Calculated properties

| crystal | symmetry | functional | result |
|---|---|---|---|
| Y4PtTeSe2 | P2/m | r2SCAN+rVV10 | energy above hull (E_hull) 68 meV/atom; cohesive energy (E_coh) 5.65 eV per atom; Fermi-level density of states 0.55 per eV per atom; bare electronic specific heat coefficient γ 10.48 mJ/(mol K²); density ρ 6.82 g/cm³; E_form (SOC) -1.716 eV per atom |
| hexagonal Sc10Ge3Te3 | P-62m | r²SCAN | energy above hull (E_hull) 56 meV/atom; cohesive energy (E_coh) 4.59 eV per atom; Fermi-level density of states 0.53 per eV per atom; bare electronic specific heat coefficient γ 19.8 mJ/(mol K²); density ρ 5.11 g/cm³; E_form (SOC) -0.918 eV per atom |
| cubic Ta2MoCo | Fm-3m | r²SCAN | energy above hull (E_hull) 56 meV/atom; cohesive energy (E_coh) 6.71 eV per atom; Fermi-level density of states 0.57 per eV per atom; bare electronic specific heat coefficient γ 5.40 mJ/(mol K²); density ρ 13.76 g/cm³; E_form (SOC) -0.156 eV per atom |
| monoclinic NiRh2Se4 | C2/m | r²SCAN | energy above hull (E_hull) 49 meV/atom; cohesive energy (E_coh) 4.10 eV per atom; Fermi-level density of states 0.31 per eV per atom; bare electronic specific heat coefficient γ 5.18 mJ/(mol K²); density ρ 7.48 g/cm³ |
| tetragonal YGa5Al | P4/mmm | r²SCAN | energy above hull (E_hull) 93 meV/atom; cohesive energy (E_coh) 3.38 eV per atom; Fermi-level density of states 0.35 per eV per atom; bare electronic specific heat coefficient γ 5.81 mJ/(mol K²); density ρ 5.69 g/cm³ |
| monoclinic La2Fe2P2N | C2/m | r²SCAN | energy above hull (E_hull) 67 meV/atom; cohesive energy (E_coh) 5.22 eV per atom; Fermi-level density of states 0.46 per eV per atom; bare electronic specific heat coefficient γ 7.63 mJ/(mol K²); density ρ 6.31 g/cm³ |
| hexagonal VRuP | P-62m | r²SCAN | energy above hull (E_hull) 27 meV/atom; cohesive energy (E_coh) 5.56 eV per atom; Fermi-level density of states 0.58 per eV per atom; bare electronic specific heat coefficient γ 4.08 mJ/(mol K²); density ρ 7.66 g/cm³ |
| monoclinic Ca2Ge2Si | C2/m | r²SCAN | energy above hull (E_hull) 70 meV/atom; cohesive energy (E_coh) 3.85 eV per atom; Fermi-level density of states 0.22 per eV per atom; bare electronic specific heat coefficient γ 2.55 mJ/(mol K²); density ρ 3.67 g/cm³ |
| orthorhombic ScNiAl4 | Cmcm | r²SCAN | energy above hull (E_hull) 32 meV/atom; cohesive energy (E_coh) 4.37 eV per atom; Fermi-level density of states 0.32 per eV per atom; bare electronic specific heat coefficient γ 4.56 mJ/(mol K²); density ρ 3.66 g/cm³ |
| Hf4ZnIn2 | Cmmm | r²SCAN | energy above hull (E_hull) 69 meV/atom; cohesive energy (E_coh) 4.70 eV per atom; Fermi-level density of states 0.61 per eV per atom; bare electronic specific heat coefficient γ 10.01 mJ/(mol K²); density ρ 11.11 g/cm³; E_form (SOC) -0.173 eV per atom |
| CoRhGa2 | Fm-3m | r²SCAN | energy above hull (E_hull) 12 meV/atom; cohesive energy (E_coh) 4.41 eV per atom; Fermi-level density of states 0.25 per eV per atom; bare electronic specific heat coefficient γ 2.32 mJ/(mol K²); density ρ 9.77 g/cm³ |
| orthorhombic HfRhAl | Pnma | r²SCAN | energy above hull (E_hull) 0.0 meV/atom; cohesive energy (E_coh) 6.04 eV per atom; Fermi-level density of states 0.47 per eV per atom; bare electronic specific heat coefficient γ 3.30 mJ/(mol K²); density ρ 10.14 g/cm³; E_form (SOC) -0.914 eV per atom |
| orthorhombic MgAg4Ga2 | Fddd | r²SCAN | energy above hull (E_hull) 54 meV/atom; cohesive energy (E_coh) 2.72 eV per atom; Fermi-level density of states 0.22 per eV per atom; bare electronic specific heat coefficient γ 3.64 mJ/(mol K²); density ρ 7.87 g/cm³ |
| tetragonal Pd3PtSe4 | P4_2/m | r²SCAN | energy above hull (E_hull) 1 meV/atom; cohesive energy (E_coh) 3.90 eV per atom; Fermi-level density of states 0.04 per eV per atom; bare electronic specific heat coefficient γ 0.80 mJ/(mol K²); density ρ 8.57 g/cm³; E_form (SOC) -0.378 eV per atom |
| tetragonal HfZrPd4Zn2 | P4/mmm | r²SCAN | energy above hull (E_hull) 29 meV/atom; cohesive energy (E_coh) 4.60 eV per atom; Fermi-level density of states 0.54 per eV per atom; bare electronic specific heat coefficient γ 10.08 mJ/(mol K²); density ρ 10.62 g/cm³; E_form (SOC) -0.671 eV per atom |
| orthorhombic SrAu3Al3 | Pmmn | r²SCAN | energy above hull (E_hull) 15 meV/atom; cohesive energy (E_coh) 3.90 eV per atom; Fermi-level density of states 0.28 per eV per atom; bare electronic specific heat coefficient γ 4.69 mJ/(mol K²); density ρ 9.15 g/cm³; E_form (SOC) -0.666 eV per atom |
| orthorhombic Ca2PdSn | Amm2 | r²SCAN | energy above hull (E_hull) 128 meV/atom; cohesive energy (E_coh) 3.55 eV per atom; Fermi-level density of states 0.53 per eV per atom; bare electronic specific heat coefficient γ 5.04 mJ/(mol K²); density ρ 4.57 g/cm³; E_form (SOC) -0.668 eV per atom |
| orthorhombic Pd4Bi | Imma | r²SCAN | energy above hull (E_hull) 84 meV/atom; cohesive energy (E_coh) 3.87 eV per atom; Fermi-level density of states 0.82 per eV per atom; bare electronic specific heat coefficient γ 9.65 mJ/(mol K²); density ρ 12.38 g/cm³; E_form (SOC) -0.082 eV per atom |
| YMg2Pd4Zn | R-3m | r²SCAN | energy above hull (E_hull) 73 meV/atom; cohesive energy (E_coh) 3.87 eV per atom; Fermi-level density of states 0.42 per eV per atom; bare electronic specific heat coefficient γ 8.00 mJ/(mol K²); density ρ 7.73 g/cm³ |
| orthorhombic La2Rh3In5 | Cmc2_1 | r²SCAN | energy above hull (E_hull) 40 meV/atom; cohesive energy (E_coh) 4.30 eV per atom; Fermi-level density of states 0.56 per eV per atom; bare electronic specific heat coefficient γ 13.3 mJ/(mol K²); density ρ 8.65 g/cm³ |
| tetragonal MgIr2Ge | P4/mmm | r²SCAN | energy above hull (E_hull) 62 meV/atom; cohesive energy (E_coh) 5.33 eV per atom; Fermi-level density of states 0.31 per eV per atom; bare electronic specific heat coefficient γ 2.96 mJ/(mol K²); density ρ 14.15 g/cm³; E_form (SOC) -0.338 eV per atom |
| tetragonal UNiP2 | I4/mmm | r²SCAN | energy above hull (E_hull) 43 meV/atom; cohesive energy (E_coh) 5.15 eV per atom; Fermi-level density of states 0.50 per eV per atom; bare electronic specific heat coefficient γ 4.68 mJ/(mol K²); density ρ 9.20 g/cm³; E_form (SOC) -0.938 eV per atom |
| tetragonal FeCoNi2 | I4/mmm | r²SCAN | energy above hull (E_hull) 27 meV/atom; cohesive energy (E_coh) 4.77 eV per atom; Fermi-level density of states 0.58 per eV per atom; bare electronic specific heat coefficient γ 5.52 mJ/(mol K²); density ρ 8.87 g/cm³ |
| KTe2I8 | C2/m | r2SCAN+rVV10 | energy above hull (E_hull) 37 meV/atom; cohesive energy (E_coh) 1.98 eV per atom; Fermi-level density of states 0.09 per eV per atom; bare electronic specific heat coefficient γ 2.4 mJ/(mol K²); density ρ 4.68 g/cm³; E_form (SOC) -0.381 eV per atom |
| orthorhombic MoRh2Al8 | Immm | r²SCAN | energy above hull (E_hull) 23 meV/atom; cohesive energy (E_coh) 4.73 eV per atom; Fermi-level density of states 0.15 per eV per atom; bare electronic specific heat coefficient γ 3.8 mJ/(mol K²); density ρ 5.20 g/cm³ |
| Sr2Zn | Pnma | r²SCAN | energy above hull (E_hull) 44 meV/atom; cohesive energy (E_coh) 1.78 eV per atom; Fermi-level density of states 0.84 per eV per atom; bare electronic specific heat coefficient γ 5.91 mJ/(mol K²); density ρ 3.56 g/cm³ |
| tetragonal Sr2Ir3PdGa4 | P-4m2 | r²SCAN | energy above hull (E_hull) 23 meV/atom; cohesive energy (E_coh) 4.72 eV per atom; Fermi-level density of states 0.38 per eV per atom; bare electronic specific heat coefficient γ 9.0 mJ/(mol K²); density ρ 9.87 g/cm³; E_form (SOC) -0.655 eV per atom |
| tetragonal LaAuZnAl2 | I-4m2 | r²SCAN | energy above hull (E_hull) 64 meV/atom; cohesive energy (E_coh) 3.82 eV per atom; Fermi-level density of states 0.36 per eV per atom; bare electronic specific heat coefficient γ 4.20 mJ/(mol K²); density ρ 7.35 g/cm³; E_form (SOC) -0.632 eV per atom |
| monoclinic EuCu(SeO3)2 | C2/c | r²SCAN | energy above hull (E_hull) 0.0 meV/atom; cohesive energy (E_coh) 4.28 eV per atom; Fermi-level density of states 0.67 per eV per atom; bare electronic specific heat coefficient γ 15.9 mJ/(mol K²); density ρ 5.26 g/cm³ |
| cubic W12SiB6 | Im-3 | r²SCAN | energy above hull (E_hull) 116 meV/atom; cohesive energy (E_coh) 7.40 eV per atom; Fermi-level density of states 0.46 per eV per atom; bare electronic specific heat coefficient γ 20.5 mJ/(mol K²); density ρ 16.32 g/cm³; E_form (SOC) -0.155 eV per atom |
| monoclinic La5Pd2Au5 | C2/m | r²SCAN | energy above hull (E_hull) 21 meV/atom; cohesive energy (E_coh) 4.63 eV per atom; Fermi-level density of states 0.59 per eV per atom; bare electronic specific heat coefficient γ 16.7 mJ/(mol K²); density ρ 10.2 g/cm³; E_form (SOC) -0.894 eV per atom |
| hexagonal Hf5PdSb3 | P6_3/mcm | r²SCAN | energy above hull (E_hull) 10 meV/atom; cohesive energy (E_coh) 5.45 eV per atom; Fermi-level density of states 0.58 per eV per atom; bare electronic specific heat coefficient γ 12.33 mJ/(mol K²); density ρ 12.27 g/cm³; E_form (SOC) -0.611 eV per atom |